Simulation summary

- PtO (P42/mmc): LDA volume of the conventional unit cell (Z = 2) 49.23 Å³, volume per atom 12.31 Å³